Computed values

- Y5Al2Bi2 in Cmce: PBEsol enthalpy of formation -0.7 eV/atom